Calculated properties

## La8Te4SeS3 [R-3m]
r2SCAN+rVV10 results
wavelength (dip in reflectance): 510 nm
reflectance (dip in reflectance): 15 %

## tetragonal K2PtCl4 (111)/cubic MgSe (100) stack
r2SCAN+rVV10 with HSE06 band edges results
valence offset (film less substrate): -1.41 eV
conduction offset (film less substrate): -0.880 eV